{"compound": "Mn2S3O9", "space_group": "P6_3/m, hexagonal", "method": "PBE+U", "remark": "another spin order may be lower", "net moment [μB/formula unit]": 7.99}
{"compound": "NaSr2GdTe4", "space_group": "I4/mmm, tetragonal", "method": "r2SCAN+rVV10", "total magnetic moment [μB per formula unit]": 0.00}
{"compound": "Au2InGaTe4", "space_group": "I-4, tetragonal", "method": "DFT (r2SCAN)", "total magnetic moment per formula unit [μB]": 0.00}
{"compound": "GdCo2Ge2", "space_group": "I4/mmm, tetragonal", "method": "PBEsol+SOC", "magnetic moment per formula unit [μB]": 0.00}
{"compound": "MgBeO2", "space_group": "I-42d, tetragonal", "method": "DFT (r2SCAN)", "total magnetic moment per formula unit [μB]": 0.00}
{"compound": "LaCoGe", "space_group": "P4/nmm, tetragonal", "method": "DFT (LDA)", "total spin moment per formula unit [μB]": 0.33}
{"compound": "RaFeF6", "space_group": "C2/m", "method": "r2SCAN+U", "remark": "the magnetic order is undecided", "magnetic moment [μB/formula unit]": 4.0}
{"compound": "Zr2Bi2P", "space_group": "P-3m1, trigonal", "method": "DFT-PBE", "total spin moment [μB per formula unit]": 0.00}
{"compound": "NbFe2", "space_group": "Fd-3m, cubic", "method": "WC", "total spin moment per formula unit [μB]": 2.81}
{"compound": "Li5Ag", "space_group": "C2/m, monoclinic", "method": "DFT-PBEsol", "total magnetic moment per formula unit [μB]": 0.00}
{"compound": "Sc4RhCu3", "space_group": "Im-3m, cubic", "method": "DFT (r2SCAN)", "magnetic moment per formula unit [μB]": 0.00}
{"compound": "gamma-Cu3SbS3", "method": "r2SCAN+rVV10", "magnetic moment [μB/formula unit]": 0.00}
{"compound": "BaLaF5", "space_group": "Cm, monoclinic", "method": "DFT (r2SCAN)", "magnetic moment per formula unit [μB]": 0.00}
{"compound": "Rh2InGa", "space_group": "P4/mmm", "method": "r2SCAN+rVV10", "magnetic moment [μB per formula unit]": 0.00}
{"compound": "La2TeS2", "space_group": "Immm, orthorhombic", "method": "r2SCAN+rVV10", "total magnetic moment [μB/formula unit]": 0.00}
{"compound": "Zn2P2Se6", "space_group": "C2/m", "method": "r2SCAN+rVV10", "net moment per formula unit [μB]": 0.00}